First-principles data

We ran r2SCAN on orthorhombic Cu3Ba2O5 [Cmmm] and found that its constant-volume heat capacity at 50 K is 46 J/(mol K), its constant-volume heat capacity at 100 K is 114 J/(mol K), its constant-volume heat capacity at 200 K is 185 J/(mol K), its constant-volume heat capacity at 298 K is 214 J/(mol K), its constant-volume heat capacity at 600 K is 239 J/(mol K) and its constant-volume heat capacity at 1000 K is 246 J/(mol K).

We ran r2SCAN on orthorhombic Mn2Sr2O4Se [Pnma] and found that its constant-volume heat capacity at 50 K is 45.9 J/(mol K), its constant-volume heat capacity at 100 K is 95.4 J/(mol K), its constant-volume heat capacity at 200 K is 153.9 J/(mol K), its constant-volume heat capacity at 298 K is 183.6 J/(mol K), its constant-volume heat capacity at 600 K is 212.4 J/(mol K) and its constant-volume heat capacity at 1000 K is 219.6 J/(mol K).

We ran r2SCAN+U on monoclinic Ti2Fr2O5 [C2/m] and found that its constant-volume heat capacity at 50 K is 55.8 J/(mol K), its constant-volume heat capacity at 100 K is 99.0 J/(mol K), its constant-volume heat capacity at 200 K is 152.1 J/(mol K), its constant-volume heat capacity at 298 K is 179.1 J/(mol K), its constant-volume heat capacity at 600 K is 209.7 J/(mol K) and its constant-volume heat capacity at 1000 K is 218.7 J/(mol K).

We ran r2SCAN+rVV10 on trigonal Nb3SeBr7 [P3m1] and found that its constant-volume heat capacity at 50 K is 88 J/(mol K), its constant-volume heat capacity at 100 K is 180 J/(mol K), its constant-volume heat capacity at 200 K is 242 J/(mol K), its constant-volume heat capacity at 298 K is 258 J/(mol K), its constant-volume heat capacity at 600 K is 271 J/(mol K) and its constant-volume heat capacity at 1000 K is 273 J/(mol K).

When orthorhombic Ir2Fe [Cmcm] is calculated with r2SCAN, the constant-volume heat capacity at 50 K is 21.3 J/(mol K), the constant-volume heat capacity at 100 K is 49.8 J/(mol K), the constant-volume heat capacity at 200 K is 66.9 J/(mol K), the constant-volume heat capacity at 298 K is 71.1 J/(mol K), the constant-volume heat capacity at 600 K is 73.8 J/(mol K) and the constant-volume heat capacity at 1000 K is 74.4 J/(mol K).

When cubic antiperovskite lithium oxybromide (Li3OBr) is calculated with r2SCAN, the constant-volume heat capacity at 50 K is 16.5 J/(mol K), the constant-volume heat capacity at 100 K is 45.0 J/(mol K), the constant-volume heat capacity at 200 K is 85.5 J/(mol K), the constant-volume heat capacity at 298 K is 103.5 J/(mol K), the constant-volume heat capacity at 600 K is 118.5 J/(mol K) and the constant-volume heat capacity at 1000 K is 122.5 J/(mol K).

When monoclinic BiYSe3 [P21/m] is calculated with r2SCAN+rVV10, the constant-volume heat capacity at 50 K is 55.5 J/(mol K), the constant-volume heat capacity at 100 K is 96.0 J/(mol K), the constant-volume heat capacity at 200 K is 116.0 J/(mol K), the constant-volume heat capacity at 298 K is 120.5 J/(mol K), the constant-volume heat capacity at 600 K is 123.5 J/(mol K) and the constant-volume heat capacity at 1000 K is 124.5 J/(mol K).

When AgMgCrF6 [P-31c] is calculated with r2SCAN+U, the constant-volume heat capacity at 50 K is 41.4 J/(mol K), the constant-volume heat capacity at 100 K is 88.2 J/(mol K), the constant-volume heat capacity at 200 K is 154.8 J/(mol K), the constant-volume heat capacity at 298 K is 185.4 J/(mol K), the constant-volume heat capacity at 600 K is 213.3 J/(mol K) and the constant-volume heat capacity at 1000 K is 220.5 J/(mol K).

When Ba6PtRu2O12Cl2 [P-3m1] is calculated with r2SCAN, the constant-volume heat capacity at 50 K is 152 J/(mol K), the constant-volume heat capacity at 100 K is 281 J/(mol K), the constant-volume heat capacity at 200 K is 416 J/(mol K), the constant-volume heat capacity at 298 K is 481 J/(mol K), the constant-volume heat capacity at 600 K is 545 J/(mol K) and the constant-volume heat capacity at 1000 K is 564 J/(mol K).

We ran r2SCAN+rVV10 on trigonal Ba3SeS2 [P-3m1] and found that its constant-volume heat capacity at 50 K is 66.6 J/(mol K), its constant-volume heat capacity at 100 K is 115.2 J/(mol K), its constant-volume heat capacity at 200 K is 139.2 J/(mol K), its constant-volume heat capacity at 298 K is 144.6 J/(mol K), its constant-volume heat capacity at 600 K is 148.2 J/(mol K) and its constant-volume heat capacity at 1000 K is 149.4 J/(mol K).

We ran r2SCAN on tetragonal Fe8Ba6S15 [I4/m] and found that its constant-volume heat capacity at 50 K is 226 J/(mol K), its constant-volume heat capacity at 100 K is 438 J/(mol K), its constant-volume heat capacity at 200 K is 612 J/(mol K), its constant-volume heat capacity at 298 K is 667 J/(mol K), its constant-volume heat capacity at 600 K is 708 J/(mol K) and its constant-volume heat capacity at 1000 K is 719 J/(mol K).

When orthorhombic MnCu3Se2S2 [Cmm2] is calculated with r2SCAN, the constant-volume heat capacity at 50 K is 57.6 J/(mol K), the constant-volume heat capacity at 100 K is 118.4 J/(mol K), the constant-volume heat capacity at 200 K is 168.8 J/(mol K), the constant-volume heat capacity at 298 K is 184.0 J/(mol K), the constant-volume heat capacity at 600 K is 195.2 J/(mol K) and the constant-volume heat capacity at 1000 K is 198.4 J/(mol K).

When BiP4O12 [C2/c] is calculated with r2SCAN, the constant-volume heat capacity at 50 K is 48 J/(mol K), the constant-volume heat capacity at 100 K is 112 J/(mol K), the constant-volume heat capacity at 200 K is 207 J/(mol K), the constant-volume heat capacity at 298 K is 269 J/(mol K), the constant-volume heat capacity at 600 K is 362 J/(mol K) and the constant-volume heat capacity at 1000 K is 398 J/(mol K).

We ran r2SCAN+U on trigonal AlFeTeO6 [P-31c] and found that its constant-volume heat capacity at 50 K is 10.8 J/(mol K), its constant-volume heat capacity at 100 K is 44.1 J/(mol K), its constant-volume heat capacity at 200 K is 112.5 J/(mol K), its constant-volume heat capacity at 298 K is 155.7 J/(mol K), its constant-volume heat capacity at 600 K is 202.5 J/(mol K) and its constant-volume heat capacity at 1000 K is 216.0 J/(mol K).

We ran r2SCAN on monoclinic CuBSeS [Cc] and found that its constant-volume heat capacity at 50 K is 17.2 J/(mol K), its constant-volume heat capacity at 100 K is 40.8 J/(mol K), its constant-volume heat capacity at 200 K is 68.4 J/(mol K), its constant-volume heat capacity at 298 K is 81.6 J/(mol K), its constant-volume heat capacity at 600 K is 94.4 J/(mol K) and its constant-volume heat capacity at 1000 K is 97.6 J/(mol K).

When chalcopyrite AgGaSe2 [I-42d] is calculated with r2SCAN+rVV10, the constant-volume heat capacity at 50 K is 40.8 J/(mol K), the constant-volume heat capacity at 100 K is 70.0 J/(mol K), the constant-volume heat capacity at 200 K is 90.0 J/(mol K), the constant-volume heat capacity at 298 K is 95.2 J/(mol K), the constant-volume heat capacity at 600 K is 98.4 J/(mol K) and the constant-volume heat capacity at 1000 K is 99.2 J/(mol K).

We ran r2SCAN on rhombohedral In3O3N [R-3m] and found that its constant-volume heat capacity at 50 K is 25.2 J/(mol K), its constant-volume heat capacity at 100 K is 61.6 J/(mol K), its constant-volume heat capacity at 200 K is 113.4 J/(mol K), its constant-volume heat capacity at 298 K is 139.3 J/(mol K), its constant-volume heat capacity at 600 K is 163.8 J/(mol K) and its constant-volume heat capacity at 1000 K is 170.8 J/(mol K).

We ran r2SCAN on orthorhombic Al4BaO7 [Pnma] and found that its constant-volume heat capacity at 50 K is 38 J/(mol K), its constant-volume heat capacity at 100 K is 83 J/(mol K), its constant-volume heat capacity at 200 K is 152 J/(mol K), its constant-volume heat capacity at 298 K is 200 J/(mol K), its constant-volume heat capacity at 600 K is 264 J/(mol K) and its constant-volume heat capacity at 1000 K is 286 J/(mol K).

When TmCuSi [P63/mmc] is calculated with r2SCAN, the constant-volume heat capacity at 50 K is 23.4 J/(mol K), the constant-volume heat capacity at 100 K is 46.2 J/(mol K), the constant-volume heat capacity at 200 K is 63.9 J/(mol K), the constant-volume heat capacity at 298 K is 69.3 J/(mol K), the constant-volume heat capacity at 600 K is 73.5 J/(mol K) and the constant-volume heat capacity at 1000 K is 74.4 J/(mol K).

When HfP2Se6 [R3] is calculated with r2SCAN+rVV10, the constant-volume heat capacity at 50 K is 78.3 J/(mol K), the constant-volume heat capacity at 100 K is 137.7 J/(mol K), the constant-volume heat capacity at 200 K is 185.4 J/(mol K), the constant-volume heat capacity at 298 K is 203.4 J/(mol K), the constant-volume heat capacity at 600 K is 218.7 J/(mol K) and the constant-volume heat capacity at 1000 K is 222.3 J/(mol K).

We ran r2SCAN on triclinic TiAlCa2Si2O9F [P1] and found that its constant-volume heat capacity at 50 K is 26 J/(mol K), its constant-volume heat capacity at 100 K is 91 J/(mol K), its constant-volume heat capacity at 200 K is 205 J/(mol K), its constant-volume heat capacity at 298 K is 272 J/(mol K), its constant-volume heat capacity at 600 K is 355 J/(mol K) and its constant-volume heat capacity at 1000 K is 381 J/(mol K).

When MgZnTeSe [R3m] is calculated with r2SCAN+rVV10, the constant-volume heat capacity at 50 K is 34.8 J/(mol K), the constant-volume heat capacity at 100 K is 65.2 J/(mol K), the constant-volume heat capacity at 200 K is 87.6 J/(mol K), the constant-volume heat capacity at 298 K is 94.0 J/(mol K), the constant-volume heat capacity at 600 K is 98.4 J/(mol K) and the constant-volume heat capacity at 1000 K is 99.2 J/(mol K).

We ran r2SCAN on full-Heusler Fe2TiGe [Fm-3m] and found that its constant-volume heat capacity at 50 K is 7.6 J/(mol K), its constant-volume heat capacity at 100 K is 39.2 J/(mol K), its constant-volume heat capacity at 200 K is 76.0 J/(mol K), its constant-volume heat capacity at 298 K is 88.0 J/(mol K), its constant-volume heat capacity at 600 K is 96.8 J/(mol K) and its constant-volume heat capacity at 1000 K is 98.8 J/(mol K).

When hexagonal Hf5Si3 [P63/mcm] is calculated with r2SCAN, the constant-volume heat capacity at 50 K is 54.4 J/(mol K), the constant-volume heat capacity at 100 K is 115.2 J/(mol K), the constant-volume heat capacity at 200 K is 165.6 J/(mol K), the constant-volume heat capacity at 298 K is 182.4 J/(mol K), the constant-volume heat capacity at 600 K is 195.2 J/(mol K) and the constant-volume heat capacity at 1000 K is 197.6 J/(mol K).

We ran r2SCAN on monoclinic AgGeF5 [C2/c] and found that its constant-volume heat capacity at 50 K is 41.3 J/(mol K), its constant-volume heat capacity at 100 K is 77.0 J/(mol K), its constant-volume heat capacity at 200 K is 121.1 J/(mol K), its constant-volume heat capacity at 298 K is 143.5 J/(mol K), its constant-volume heat capacity at 600 K is 165.2 J/(mol K) and its constant-volume heat capacity at 1000 K is 170.8 J/(mol K).

We ran r2SCAN on hexagonal Zr4GaN3 [P63/mmc] and found that its constant-volume heat capacity at 50 K is 26.4 J/(mol K), its constant-volume heat capacity at 100 K is 76.8 J/(mol K), its constant-volume heat capacity at 200 K is 136.8 J/(mol K), its constant-volume heat capacity at 298 K is 164.0 J/(mol K), its constant-volume heat capacity at 600 K is 189.6 J/(mol K) and its constant-volume heat capacity at 1000 K is 196.0 J/(mol K).

When orthorhombic RhCaO3 [Cmcm] is calculated with r2SCAN, the constant-volume heat capacity at 50 K is 8.5 J/(mol K), the constant-volume heat capacity at 100 K is 33.0 J/(mol K), the constant-volume heat capacity at 200 K is 75.0 J/(mol K), the constant-volume heat capacity at 298 K is 96.5 J/(mol K), the constant-volume heat capacity at 600 K is 116.5 J/(mol K) and the constant-volume heat capacity at 1000 K is 121.5 J/(mol K).

When monoclinic MoGdBa2O6 [C2/m] is calculated with r2SCAN+U, the constant-volume heat capacity at 50 K is 56 J/(mol K), the constant-volume heat capacity at 100 K is 118 J/(mol K), the constant-volume heat capacity at 200 K is 182 J/(mol K), the constant-volume heat capacity at 298 K is 210 J/(mol K), the constant-volume heat capacity at 600 K is 237 J/(mol K) and the constant-volume heat capacity at 1000 K is 245 J/(mol K).

When trigonal Ca2SrS3 [P-3m1] is calculated with r2SCAN, the constant-volume heat capacity at 50 K is 29.4 J/(mol K), the constant-volume heat capacity at 100 K is 85.8 J/(mol K), the constant-volume heat capacity at 200 K is 127.8 J/(mol K), the constant-volume heat capacity at 298 K is 139.2 J/(mol K), the constant-volume heat capacity at 600 K is 147.0 J/(mol K) and the constant-volume heat capacity at 1000 K is 148.8 J/(mol K).

When tetragonal W3Ta5 [P4/mmm] is calculated with r2SCAN, the constant-volume heat capacity at 50 K is 63.2 J/(mol K), the constant-volume heat capacity at 100 K is 141.6 J/(mol K), the constant-volume heat capacity at 200 K is 182.4 J/(mol K), the constant-volume heat capacity at 298 K is 191.2 J/(mol K), the constant-volume heat capacity at 600 K is 197.6 J/(mol K) and the constant-volume heat capacity at 1000 K is 199.2 J/(mol K).

When Si5H8Cl4 [I-4] is calculated with r2SCAN+rVV10, the constant-volume heat capacity at 50 K is 78 J/(mol K), the constant-volume heat capacity at 100 K is 133 J/(mol K), the constant-volume heat capacity at 200 K is 201 J/(mol K), the constant-volume heat capacity at 298 K is 252 J/(mol K), the constant-volume heat capacity at 600 K is 328 J/(mol K) and the constant-volume heat capacity at 1000 K is 372 J/(mol K).

When Co8Al [I4/mmm] is calculated with r2SCAN, the constant-volume heat capacity at 50 K is 28.8 J/(mol K), the constant-volume heat capacity at 100 K is 108.0 J/(mol K), the constant-volume heat capacity at 200 K is 181.8 J/(mol K), the constant-volume heat capacity at 298 K is 203.4 J/(mol K), the constant-volume heat capacity at 600 K is 218.7 J/(mol K) and the constant-volume heat capacity at 1000 K is 222.3 J/(mol K).